MgNb2O5 (Cmcm) by PBEsol+DMFT => maximum dynamically screened moment of a d shell in the paramagnetic state 0.070 Bohr magnetons, highest instantaneous on-site magnetic moment of the d electrons 1.449 Bohr magnetons
Mn2Co3Si (Cmmm), +1.5% equibiaxial strain in (001) by PBEsol+DMFT => maximum dynamically screened moment of a d shell in the paramagnetic state 3.443 Bohr magnetons, highest instantaneous on-site magnetic moment of the d electrons 3.624 Bohr magnetons
full-Heusler VRu2Ga by PBEsol+DMFT => maximum dynamically screened moment of a d shell in the paramagnetic state 0.066 Bohr magnetons, highest instantaneous on-site magnetic moment of the d electrons 1.702 Bohr magnetons, quasiparticle mass enhancement 1.196
MnFe3 (Fm-3m) by PBEsol+DMFT => maximum dynamically screened moment of a d shell in the paramagnetic state 1.895 Bohr magnetons, highest instantaneous on-site magnetic moment of the d electrons 2.662 Bohr magnetons
CoNiV2Sb4 (P-31m) by PBEsol+DMFT => maximum dynamically screened moment of a d shell in the paramagnetic state 0.709 Bohr magnetons, highest instantaneous on-site magnetic moment of the d electrons 2.121 Bohr magnetons, quasiparticle mass enhancement 1.553
LuCo2As2 (I4/mmm) by PBEsol+DMFT => maximum dynamically screened moment of a d shell in the paramagnetic state 0.393 Bohr magnetons, highest instantaneous on-site magnetic moment of the d electrons 1.385 Bohr magnetons, quasiparticle mass enhancement 1.703
ZnCo2Ga (Fm-3m) by PBEsol+DMFT => maximum dynamically screened moment of a d shell in the paramagnetic state 0.168 Bohr magnetons, highest instantaneous on-site magnetic moment of the d electrons 1.363 Bohr magnetons, quasiparticle mass enhancement 1.516
C10H22MnN4O16P4 (P-1), at a pressure of 5 GPa by PBEsol+DMFT => maximum dynamically screened moment of a d shell in the paramagnetic state 4.844 Bohr magnetons, highest instantaneous on-site magnetic moment of the d electrons 4.860 Bohr magnetons
SrAgVO4 (P21/m), neutral V-on-Sr antisite, 28-atom cell by PBEsol+DMFT => maximum dynamically screened moment of a d shell in the paramagnetic state 1.870 Bohr magnetons, highest instantaneous on-site magnetic moment of the d electrons 2.175 Bohr magnetons
HfTi3MoSe10 (P3m1) by PBEsol+DMFT => maximum dynamically screened moment of a d shell in the paramagnetic state 0.244 Bohr magnetons, highest instantaneous on-site magnetic moment of the d electrons 1.877 Bohr magnetons, quasiparticle mass enhancement 1.125
W2MoSe6 (P-6m2) by PBEsol+DMFT => maximum dynamically screened moment of a d shell in the paramagnetic state 0.000 Bohr magnetons, highest instantaneous on-site magnetic moment of the d electrons 1.755 Bohr magnetons
In4Co4BiSb3 (P-43m) by PBEsol+DMFT => maximum dynamically screened moment of a d shell in the paramagnetic state 0.169 Bohr magnetons, highest instantaneous on-site magnetic moment of the d electrons 1.349 Bohr magnetons, quasiparticle mass enhancement 1.285
TiZnIn2 (P4/mmm) by PBEsol+DMFT => maximum dynamically screened moment of a d shell in the paramagnetic state 0.176 Bohr magnetons, highest instantaneous on-site magnetic moment of the d electrons 1.707 Bohr magnetons, quasiparticle mass enhancement 1.196
Mn2Fe2Co3 (R3m) by PBEsol+DMFT => maximum dynamically screened moment of a d shell in the paramagnetic state 1.261 Bohr magnetons, highest instantaneous on-site magnetic moment of the d electrons 2.173 Bohr magnetons, quasiparticle mass enhancement 2.063
Rh6NiAl5 (Cmmm) by PBEsol+DMFT => maximum dynamically screened moment of a d shell in the paramagnetic state 0.690 Bohr magnetons, highest instantaneous on-site magnetic moment of the d electrons 1.131 Bohr magnetons
Ru5Si (Cmmm) by PBEsol+DMFT => maximum dynamically screened moment of a d shell in the paramagnetic state 0.196 Bohr magnetons, highest instantaneous on-site magnetic moment of the d electrons 1.570 Bohr magnetons, quasiparticle mass enhancement 1.212
Co2LiSn (Fm-3m) by PBEsol+DMFT => maximum dynamically screened moment of a d shell in the paramagnetic state 0.256 Bohr magnetons, highest instantaneous on-site magnetic moment of the d electrons 1.394 Bohr magnetons, quasiparticle mass enhancement 1.648
HCoOCl (P6_3mc), Fe dopant on a Co site, 5.56% Fe doping by PBEsol+DMFT => maximum dynamically screened moment of a d shell in the paramagnetic state 3.863 Bohr magnetons, highest instantaneous on-site magnetic moment of the d electrons 3.880 Bohr magnetons
HfIrFeB2 (I-4m2) by PBEsol+DMFT => maximum dynamically screened moment of a d shell in the paramagnetic state 0.462 Bohr magnetons, highest instantaneous on-site magnetic moment of the d electrons 1.795 Bohr magnetons, quasiparticle mass enhancement 1.376
Ni3Ag6InSb (Cm), -1% strain applied along the [010] axis by PBEsol+DMFT => maximum dynamically screened moment of a d shell in the paramagnetic state 0.261 Bohr magnetons, highest instantaneous on-site magnetic moment of the d electrons 0.978 Bohr magnetons, quasiparticle mass enhancement 1.628
Hf2CrN3 (Immm) by PBEsol+DMFT => maximum dynamically screened moment of a d shell in the paramagnetic state 2.376 Bohr magnetons, highest instantaneous on-site magnetic moment of the d electrons 2.799 Bohr magnetons
ScNi3B2 (P6/mmm) by PBEsol+DMFT => maximum dynamically screened moment of a d shell in the paramagnetic state 0.064 Bohr magnetons, highest instantaneous on-site magnetic moment of the d electrons 1.053 Bohr magnetons, quasiparticle mass enhancement 1.175
RhAg (Pm-3m) by PBEsol+DMFT => maximum dynamically screened moment of a d shell in the paramagnetic state 0.410 Bohr magnetons, highest instantaneous on-site magnetic moment of the d electrons 1.279 Bohr magnetons, quasiparticle mass enhancement 1.475
Rh3Co (P63/mmc) by PBEsol+DMFT => maximum dynamically screened moment of a d shell in the paramagnetic state 1.089 Bohr magnetons, highest instantaneous on-site magnetic moment of the d electrons 1.774 Bohr magnetons
KRuO3 (P21/c) by PBEsol+DMFT => maximum dynamically screened moment of a d shell in the paramagnetic state 0.684 Bohr magnetons, highest instantaneous on-site magnetic moment of the d electrons 1.569 Bohr magnetons
SrMoNO2 (P4/mmm) by PBEsol+DMFT => maximum dynamically screened moment of a d shell in the paramagnetic state 0.147 Bohr magnetons, highest instantaneous on-site magnetic moment of the d electrons 1.651 Bohr magnetons, quasiparticle mass enhancement 1.182
KRhTe2 (P-3m1) by PBEsol+DMFT => maximum dynamically screened moment of a d shell in the paramagnetic state 0.000 Bohr magnetons, highest instantaneous on-site magnetic moment of the d electrons 1.127 Bohr magnetons
MnHfO3 (R-3) by PBEsol+DMFT => maximum dynamically screened moment of a d shell in the paramagnetic state 4.846 Bohr magnetons, highest instantaneous on-site magnetic moment of the d electrons 4.862 Bohr magnetons
TiMnTe4 (P-3m1), -1.5% equibiaxial strain in (0001) by PBEsol+DMFT => maximum dynamically screened moment of a d shell in the paramagnetic state 2.855 Bohr magnetons, highest instantaneous on-site magnetic moment of the d electrons 3.137 Bohr magnetons
TaRhNiCu (I-4m2) by PBEsol+DMFT => maximum dynamically screened moment of a d shell in the paramagnetic state 0.046 Bohr magnetons, highest instantaneous on-site magnetic moment of the d electrons 1.208 Bohr magnetons, quasiparticle mass enhancement 1.097
HfCrN (P4/nmm) by PBEsol+DMFT => maximum dynamically screened moment of a d shell in the paramagnetic state 0.342 Bohr magnetons, highest instantaneous on-site magnetic moment of the d electrons 2.013 Bohr magnetons, quasiparticle mass enhancement 1.385
Pd8TeSe (C2), -1% equibiaxial strain in (001) by PBEsol+DMFT => maximum dynamically screened moment of a d shell in the paramagnetic state 0.040 Bohr magnetons, highest instantaneous on-site magnetic moment of the d electrons 0.707 Bohr magnetons, quasiparticle mass enhancement 1.080